trigonal HfTi<sub>2</sub>MoN<sub>4</sub> (space group P3m1, #156) / r2SCAN meta-GGA / unit cell volume (8 atoms) 81.08 Å³